Na$_{5}$AuC$_{3}$O$_{9}$ in P$\bar{1}$, #2
functional: r²SCAN
cell volume V (36 atoms): 469.1 Å³

Ag$_{4}$Mg$_{2}$Eu in I4/mmm, #139
functional: GGA-PBEsol
cell volume V: 279.6 Å³
number of atoms in the cell: 14

NiAlLa$_{2}$O$_{6}$ in C2/m, #12
functional: GGA-PBEsol
cell volume V: 220.0 Å³
number of atoms in the cell: 20

Ni$_{2}$ScGe$_{2}$ in I4/mmm, #139
functional: SevenNet-0 (machine-learned potential)
cell volume V: 151.1 Å³
number of formula units Z: 2
volume per atom: 15.11 Å³

IrCs$_{2}$O$_{2}$F$_{4}$ in C2/m, #12
functional: r²SCAN
cell volume V (Z = 2): 338.4 Å³
volume per atom: 18.80 Å³

Sn$_{2}$GePb in Pmm2, #25
functional: SevenNet-0 (machine-learned potential)
cell volume V: 141.6 Å³
number of atoms in the cell: 4
volume per atom: 35.39 Å³

Ba2GeTe2Se2 in P21/m
functional: r2SCAN+rVV10
cell volume V: 472.6 Å³
number of formula units Z: 2

InAlGa2 in Pmmm
functional: GGA-PBE
cell volume V: 81.97 Å³
number of atoms in the cell: 4

beta-SrCN$_{2}$
functional: GGA-PBEsol
cell volume V (hexagonal axes): 202.3 Å³
number of formula units Z: 3
volume per atom: 16.86 Å³

IrYb$_{2}$Ge$_{2}$ in C2/m, #12
functional: r²SCAN
cell volume V: 411.8 Å³
number of formula units Z: 4

As$_{4}$Te$_{3}$S$_{3}$ in P1, #1
functional: r2SCAN+rVV10
cell volume V: 276.2 Å³
number of formula units Z: 1
volume per atom: 27.62 Å³

AlNiCoFe in F$\bar{4}$3m, #216
functional: r²SCAN
cell volume V (16 atoms): 187.0 Å³